Calculated properties

| compound | space group | theory | result |
|---|---|---|---|
| tetragonal TiSnS₄ | P4̄m2, tetragonal | PBEsol | cell volume 119.6 Å³; number of formula units Z 1 |
| trigonal Ti₃NbZn₈ | P3m1, trigonal | r²SCAN | cell volume (Z = 1) 177.8 Å³; volume per atom 14.82 Å³ |